Computed values

r2SCAN+D3(BJ) run on rhombohedral Ca₂SCl₂ (R3̄m, No. 166) finished: lowest zone-center optical phonon frequency (negative if imaginary) = 93.99 cm^-1, κl,avg (300 K) = 6.270 W m-1 K-1, phonon thermal conductivity perpendicular to the c-axis at 300 K = 8.666 W m-1 K-1, mean κ_lat of the monoisotopic crystal at T = 300 K = 6.408 W m-1 K-1
PET-MAD-S 1.6 (machine-learned potential) run on tetragonal Al₂Au₂Ba (P4/nmm, No. 129) finished: atomic volume = 22.7 A^3/atom